Simulation summary

| Compound | Space group | Method | Unit cell volume (Z = 2) [Å³] |
|---|---|---|---|
| Cu2HgSiS4 | I-42m, No. 121 | PET-MAD-S 1.6+D3(BJ) (machine-learned potential) | 301.6 |